Computed values

Task: estimate the r2SCAN+rVV10 result for tetragonal Cs2PtBr4 (space group P4/mmm).
Answer: shear modulus 7.0 GPa, Young's modulus 17.4 GPa, Poisson ratio 0.25, density 4.59 g/cm³, hydrostatic bulk modulus 11.4 GPa and universal anisotropy index 0.56

Task: estimate the r2SCAN+U result for Ca3FeScSi3O12 (space group Ia-3).
Answer: shear modulus 84.3 GPa, Young's modulus 213 GPa, Poisson ratio 0.26, density 3.68 g/cm³, hydrostatic bulk modulus 149 GPa and universal anisotropy index 0.06

Q: What does r²SCAN give for zinc blende magnesium selenide?
A: The shear modulus is 17.7 GPa and the Young's modulus is 47.5 GPa.

Task: estimate the r²SCAN result for tetragonal Pd2Zn (space group I4/mmm).
Answer: shear modulus 56 GPa and Young's modulus 152 GPa

Q: What does r²SCAN give for tetragonal Hf2Pd5Au (space group P4/mmm)?
A: The shear modulus is 36 GPa and the Young's modulus is 102 GPa.

Q: What does r2SCAN+rVV10 give for hexagonal Sr2PdCuSb2 (space group P-6m2)?
A: The shear modulus is 31.5 GPa, the Young's modulus is 80.3 GPa, the Poisson ratio is 0.27, the density is 6.17 g/cm³, the hydrostatic bulk modulus is 55.7 GPa and the universal anisotropy index is 0.31.

Q: What does r2SCAN+rVV10 give for orthorhombic PbBi8Se (space group Imm2)?
A: The shear modulus is 17 GPa and the Young's modulus is 45 GPa.

Q: What does r²SCAN give for orthorhombic Sc2GeP (space group Cmcm)?
A: The shear modulus is 64.0 GPa, the Young's modulus is 157 GPa, the Poisson ratio is 0.23, the density is 4.22 g/cm³, the hydrostatic bulk modulus is 97.0 GPa and the universal anisotropy index is 0.49.